[PET-OMat, harmonic, on a structure that the potential relaxed and DFT didn't] InCoBa2O5 (Imma): upper edge divided by lower edge of the lowest-frequency gap in the phonon spectrum computed with a machine-learning force field (1 without a gap) = 1, E_ZP (ML potential) = 45.9 meV/atom, vibrational entropy at 298 K by a learned potential = 254.7 J/(mol K)
[PET-MAD, harmonic (on a structure that the potential relaxed and DFT didn't)] PtCs2Po2 (Immm): upper edge divided by lower edge of the lowest-frequency gap in the phonon spectrum computed with a machine-learning force field (1 without a gap) = 1.08, E_ZP (ML potential) = 13.1 meV/atom, vibrational entropy at 298 K by a learned potential = 274.0 J/(mol K), constant-volume heat capacity C_V at 298 K (MLIP, harmonic approximation) = 123.5 J/(mol K)
[PET-MAD, harmonic, on a structure that the potential relaxed and DFT didn't] Cu2Mo3Nb7Ti6 (P4mm): upper edge divided by lower edge of the lowest-frequency gap in the phonon spectrum computed with a machine-learning force field (1 without a gap) = 1, E_ZP (ML potential) = 29.2 meV/atom, vibrational entropy at 298 K by a learned potential = 616 J/(mol K)
[a learned potential, harmonic, on a structure that the potential relaxed and DFT didn't] Ti2MoGe2 (P4/mbm), element: Ge: upper edge divided by lower edge of the lowest-frequency gap in the phonon spectrum computed with a machine-learning force field (1 without a gap) = 1, E_ZP (ML potential) = 39.7 meV/atom, vibrational entropy at 298 K by a learned potential = 136.0 J/(mol K), average vibrational frequency of Ge from a machine-learning potential = 213 cm-1, rms displacement of Ge along one axis at 298 K from a machine-learned potential = 0.062 Å
[a learned potential, harmonic, on a structure that the potential relaxed and DFT didn't] Ga3InHg2Te8 (P-4): upper edge divided by lower edge of the lowest-frequency gap in the phonon spectrum computed with a machine-learning force field (1 without a gap) = 1.05, E_ZP (ML potential) = 21.4 meV/atom, vibrational entropy at 298 K by a learned potential = 626 J/(mol K)
[a learned potential, harmonic, on a structure that the potential relaxed and DFT didn't] SnBaK2S4 (Cm): upper edge divided by lower edge of the lowest-frequency gap in the phonon spectrum computed with a machine-learning force field (1 without a gap) = 1.18, E_ZP (ML potential) = 31.1 meV/atom, vibrational entropy at 298 K by a learned potential = 284.8 J/(mol K)
[a learned potential, harmonic, on a structure that the potential relaxed and DFT didn't] Fe2SrO4 (Cmc2_1): upper edge divided by lower edge of the lowest-frequency gap in the phonon spectrum computed with a machine-learning force field (1 without a gap) = 1.03, E_ZP (ML potential) = 61.2 meV/atom, vibrational entropy at 298 K by a learned potential = 159.6 J/(mol K)
[a learned potential, harmonic, on a structure that the potential relaxed and DFT didn't] SbTeBr (Pnma): upper edge divided by lower edge of the lowest-frequency gap in the phonon spectrum computed with a machine-learning force field (1 without a gap) = 1, E_ZP (ML potential) = 18.4 meV/atom, vibrational entropy at 298 K by a learned potential = 140.7 J/(mol K)
[a learned potential, harmonic, on a structure that the potential relaxed and DFT didn't] CaPtGe (Pnma), element: Ge: upper edge divided by lower edge of the lowest-frequency gap in the phonon spectrum computed with a machine-learning force field (1 without a gap) = 1.07, E_ZP (ML potential) = 27.5 meV/atom, vibrational entropy at 298 K by a learned potential = 109.5 J/(mol K), average vibrational frequency of Ge from a machine-learning potential = 161 cm-1, rms displacement of Ge along one axis at 298 K from a machine-learned potential = 0.083 Å
[a learned potential, harmonic, on a structure that the potential relaxed and DFT didn't] Pb2AlCl7 (Pmn21): upper edge divided by lower edge of the lowest-frequency gap in the phonon spectrum computed with a machine-learning force field (1 without a gap) = 1.04, E_ZP (ML potential) = 29.4 meV/atom, vibrational entropy at 298 K by a learned potential = 410 J/(mol K)
[PET-MAD, harmonic (on a structure that the potential relaxed and DFT didn't)] NbNS (R-3m): upper edge divided by lower edge of the lowest-frequency gap in the phonon spectrum computed with a machine-learning force field (1 without a gap) = 1.11, E_ZP (ML potential) = 60.6 meV/atom, vibrational entropy at 298 K by a learned potential = 61.5 J/(mol K), constant-volume heat capacity C_V at 298 K (MLIP, harmonic approximation) = 59.7 J/(mol K)
[a learned potential, harmonic, on a structure that the potential relaxed and DFT didn't] SrCaTi2O6 (Pmc21): upper edge divided by lower edge of the lowest-frequency gap in the phonon spectrum computed with a machine-learning force field (1 without a gap) = 1.21, E_ZP (ML potential) = 64.3 meV/atom, vibrational entropy at 298 K by a learned potential = 195 J/(mol K)
[a learned potential, harmonic, on a structure that the potential relaxed and DFT didn't] Au4BaK (P6/mmm), element: Au: upper edge divided by lower edge of the lowest-frequency gap in the phonon spectrum computed with a machine-learning force field (1 without a gap) = 1.06, E_ZP (ML potential) = 15.4 meV/atom, vibrational entropy at 298 K by a learned potential = 306.6 J/(mol K), average vibrational frequency of Au from a machine-learning potential = 72 cm-1, rms displacement of Au along one axis at 298 K from a machine-learned potential = 0.131 Å
[a learned potential, harmonic, on a structure that the potential relaxed and DFT didn't] Nb3La2Ge4 (Pnma), element: Ge: upper edge divided by lower edge of the lowest-frequency gap in the phonon spectrum computed with a machine-learning force field (1 without a gap) = 1.06, E_ZP (ML potential) = 31.0 meV/atom, vibrational entropy at 298 K by a learned potential = 291.6 J/(mol K), average vibrational frequency of Ge from a machine-learning potential = 179 cm-1, rms displacement of Ge along one axis at 298 K from a machine-learned potential = 0.070 Å
[a learned potential, harmonic, on a structure that the potential relaxed and DFT didn't] Ca2BaBr6 (Pnma): upper edge divided by lower edge of the lowest-frequency gap in the phonon spectrum computed with a machine-learning force field (1 without a gap) = 1.25, E_ZP (ML potential) = 20.5 meV/atom, vibrational entropy at 298 K by a learned potential = 408.6 J/(mol K)
[PET-MAD, harmonic (on a structure that the potential relaxed and DFT didn't)] ordered LaIn0.25Al0.75 (Amm2): upper edge divided by lower edge of the lowest-frequency gap in the phonon spectrum computed with a machine-learning force field (1 without a gap) = 1.06, E_ZP (ML potential) = 24.3 meV/atom, vibrational entropy at 298 K by a learned potential = 80.2 J/(mol K), constant-volume heat capacity C_V at 298 K (MLIP, harmonic approximation) = 48.0 J/(mol K)